Calculated properties

Sc6Ag5Ga in Cmmm / DFT (r2SCAN) / average partial charge on scandium by Bader partitioning 1.53 e / average partial charge on silver by Bader partitioning -1.52 e / average partial charge on gallium by Bader partitioning -1.59 e
Ba2RhGa in R3m, #160 / r²SCAN+rVV10 / average partial charge on barium by Bader partitioning 0.78 e / average partial charge on rhodium by Bader partitioning -1.31 e / average partial charge on gallium by Bader partitioning -0.25 e
Sr5Ti5O13 in P-1 / r²SCAN+U / average partial charge on strontium by Bader partitioning 1.59 e / average partial charge on titanium by Bader partitioning 2.00 e / average partial charge on oxygen by Bader partitioning -1.38 e
ordered Mg0.5Zn1.5Rh in P21/m, #11 / DFT (r2SCAN) / average partial charge on magnesium by Bader partitioning 1.59 e / average partial charge on rhodium by Bader partitioning -0.99 e / average partial charge on zinc by Bader partitioning 0.13 e